Simulation summary

orthorhombic BeMnTiO$_{4}$ [Imma, No. 74]
functional: r²SCAN+U
volume of the conventional unit cell: 272.4 Å³
number of formula units Z: 4

hexagonal Zn$_{2}$SeTe [P-6m2, No. 187]
functional: PBE
cell volume V: 87.55 Å³
number of formula units Z: 1

orthorhombic CrAlGe [F222, No. 22]
functional: r2SCAN
volume of the conventional unit cell (24 atoms): 347.5 Å³
volume per atom: 14.48 Å³

tetragonal Ca$_{2}$PtAu [P4/mmm, No. 123]
functional: PET-OMat-S (machine-learned potential)
unit cell volume: 91.27 Å³
number of atoms in the cell: 4

tetragonal BaO2 [I4/mmm]
functional: r²SCANh
volume of the conventional unit cell (6 atoms): 99.00 Å³
volume per atom: 16.50 Å³

tetragonal Hf$_{3}$MnRu$_{2}$ [P4/mmm, No. 123]
functional: r2SCAN
conventional cell volume: 101.3 Å³
number of atoms in the cell: 6
volume per atom: 16.88 Å³

cubic WCo$_{3}$ [Pm-3n, No. 223]
functional: PBEsol
volume of the conventional unit cell: 93.13 Å³
number of formula units Z: 2

Nb2PdS4 [C2/m]
functional: HSE06
unit cell volume: 246.8 Å³
number of atoms in the cell: 14

cubic Ce$_{2}$Rh$_{2}$O$_{7}$ [Fd-3m, No. 227]
functional: r2SCAN
unit-cell volume: 1080 Å³
number of formula units Z: 8

Sn4PbGeSi2 [Cm]
functional: HISS
cell volume: 467.1 Å³
number of atoms in the cell: 16

monoclinic Fe$_{5}$O$_{3}$Br$_{9}$ [Cm, No. 8]
functional: r²SCAN+U+rVV10
unit-cell volume (34 atoms): 961.5 Å³

tetragonal La$_{2}$PtAg [P4/mmm, No. 123]
functional: PBEsol
volume of the unit cell: 99.49 Å³
number of atoms in the cell: 4